{"formula": "Ca6N3Br2F", "sg": "No. 164", "xc": "r2SCAN", "electric field gradient Vzz at Br [×10²¹ V/m²]": 11.2, "EFG asymmetry parameter η at the Br site": 0.00, "size of the Br NMR quadrupolar coupling CQ [MHz]": 83.9, "maximum bromine nuclear quadrupole resonance (NQR) frequency [MHz]": 42.0, "electric field gradient Vzz at F [×10²¹ V/m²]": -1.78, "EFG asymmetry parameter η at the F site": 0.00}
{"formula": "vanadium beryllide", "sg": "No. 139", "xc": "r2SCAN", "dNN(Be–Be) [angstrom]": 2.07, "nearest-neighbour V–Be distance [angstrom]": 2.52}
{"formula": "Ag5Al", "sg": "No. 8", "xc": "r2SCAN", "ε1 at 633 nm": -21, "dielectric loss factor ε″ at 633 nm wavelength": 11}
{"formula": "1T-zirconium diselenide", "xc": "revPBE+D3", "remark": "without LO-TO splitting", "ω_max(Γ) [1/cm]": 257}
{"formula": "Sr2SiO3Cl2", "sg": "No. 87", "xc": "r2SCAN", "averaged Sr self-IFC [N/m]": 98, "averaged Si self-IFC [N/m]": 740, "averaged O self-IFC [N/m]": 306, "averaged Cl self-IFC [N/m]": 51}
{"formula": "LiCa2C3H", "sg": "No. 127", "case": "(201)-oriented surface, half a plane of H termination above C, from the bulk band edges", "xc": "r2SCAN", "surface electron affinity (EA) [eV]": 1.84}
{"formula": "ordered Zr0.75Ti0.25Se3", "sg": "No. 8", "xc": "r2SCAN+D3(BJ)", "mixing energy relative to ZrSe3 and TiSe3 in the P21/m structure [meV per atom]": 7.642}
{"formula": "SrMnAl3", "sg": "No. 221", "xc": "r2SCAN", "remark": "metallic, and in good metals electrons carry most of the heat", "Pugh's ratio B/G": 1.32, "longitudinal sound velocity [km s⁻¹]": 5.59, "S-wave velocity VS [km s⁻¹]": 3.43, "average sound velocity [km s⁻¹]": 3.79, "ΘD [K]": 408, "theoretical minimum κL [W/mK]": 0.91}
{"formula": "Sr2IrPtN", "sg": "P4/mmm", "xc": "r2SCAN", "electric field gradient Vzz at Sr [×10²¹ V/m²]": -6.58, "EFG asymmetry parameter η at the Sr site": 0.18, "size of the Sr NMR quadrupolar coupling CQ [MHz]": 48.5, "maximum strontium nuclear quadrupole resonance (NQR) frequency [MHz]": 8.07, "electric field gradient Vzz at N [×10²¹ V/m²]": -4.79, "EFG asymmetry parameter η at the N site": 0.00}
{"formula": "Ba3AgO", "sg": "C2/m", "xc": "r2SCAN+rVV10", "remark": "metallic, and in good metals electrons carry most of the heat", "Pugh's ratio B/G": 3.73, "longitudinal sound velocity [km s⁻¹]": 2.28, "S-wave velocity VS [km s⁻¹]": 1.02, "average sound velocity [km s⁻¹]": 1.15, "ΘD [K]": 102, "theoretical minimum κL [W/mK]": 0.21}
{"formula": "ordered ZnIn0.75Al0.25PTe", "sg": "No. 160", "xc": "r2SCAN", "ρ_calc [g cm⁻³]": 5.00, "formation energy with respect to competing phases [meV per atom]": 31, "cohesion energy [eV per atom]": 2.94}
{"formula": "K4ZnU3N8", "sg": "R-3m", "xc": "r2SCAN", "energy above the convex hull [meV per atom]": 69, "cohesion energy [eV per atom]": 4.63, "ρ_calc [g cm⁻³]": 6.69, "SOC-corrected formation energy [eV per atom]": -0.949}
{"formula": "CuScSeS", "sg": "No. 12", "xc": "r2SCAN with spin–orbit coupling", "remark": "The undoped crystal's own electrons and holes change the coefficient by 10 μV/K or more up to 10¹⁸ per cm³ at 900 K, and the second set's often at heavier doping and lower temperature too. Those values hang on the gap, and on giving electrons and holes the same relaxation time. r2SCAN usually makes a gap too narrow. HSE06 gives these bands a gap of 1.63 eV", "intrinsic thermopower at 600 K [μV/K]": 220, "intrinsic thermopower at 900 K [μV/K]": 120}
{"formula": "MgSn2S3", "sg": "No. 164", "xc": "r2SCAN", "E_form [eV per atom]": -0.76}
{"formula": "RbFe(CO3)2", "sg": "No. 148", "xc": "r2SCAN+U", "E_form [eV per atom]": -1.74}
{"formula": "I41md NbAs(103) on Pnma Sr2Si(001)", "xc": "r2SCAN+rVV10", "shortest distance across the interface [angstrom]": 2.42, "interfacial dipole energy [eV]": 2.57}
{"formula": "GaB3N2P2", "case": "2D sheet, in-plane uniaxial ε = +2%, ⊥ shortest lattice translation", "xc": "HSEsol", "remark": "doubtful", "valence band maximum below the vacuum level [eV]": 5.76}
{"formula": "Co2NiRhAl4", "sg": "No. 166", "xc": "r2SCAN", "cell volume per atom [Å^3/atom]": 12.2}
{"formula": "Ta6CoC3S6", "sg": "C2/m", "case": "neutral C vacancy (site 1 of 2), 32-atom cell", "xc": "PBEsol+DMFT", "largest screened d-shell local moment in the paramagnetic phase [μ_B]": 1.449, "largest instantaneous d-electron local moment [μ_B]": 1.774}
{"formula": "VRuRhIr", "sg": "Pmmm", "xc": "r2SCAN", "11 component of the elastic stiffness tensor in Voigt notation [GPa]": 457, "12 component of the elastic stiffness tensor in Voigt notation [GPa]": 243, "13 component of the elastic stiffness tensor in Voigt notation [GPa]": 230, "22 component of the elastic stiffness tensor in Voigt notation [GPa]": 473, "23 component of the elastic stiffness tensor in Voigt notation [GPa]": 219, "33 component of the elastic stiffness tensor in Voigt notation [GPa]": 484}
{"formula": "LiCa2IO6", "sg": "P21/c", "xc": "r2SCAN", "r2SCAN gap without SOC [eV]": 3.85}
{"formula": "TeSeO4", "sg": "No. 46", "xc": "r2SCANh", "computed VBM–CBM gap [eV]": 4.17}
{"formula": "Na2Zn3F8", "sg": "No. 12", "xc": "r2SCAN", "modulus of elasticity in shear [GPa]": 20.4, "Young modulus [GPa]": 54.5, "Poisson's ratio ν": 0.34, "ρ_calc [g cm⁻³]": 3.91, "bulk modulus of elasticity [GPa]": 54.8, "universal elastic anisotropy (AU)": 0.62}
{"formula": "Bi3Al5O12", "sg": "No. 230", "case": "bismuth on the aluminum site, 16a site, fractional coordinates 0, 0, 0, growth limit where the defect forms most readily", "xc": "r2SCAN with HSE06 band edges", "remark": "further charges may be stable", "defect formation energy with EF halfway between the VBM and CBM [eV]": 1.71}